formula & symmetry & method & result \\
\hline
Sr$_{2}$Y$_{2}$Ge$_{2}$O & I4/mmm & r2SCAN & dip position in the reflection spectrum 570 nm; reflectance at the local minimum of the reflection spectrum 33 % \\
VIrPt2 & Ama2 & r2SCAN + spin-orbit coupling & V orbital magnetic moment (spin quantization axis along a) 0.018 μ_B; orbital magnetic moment of vanadium with spins along c 0.032 μ_B \\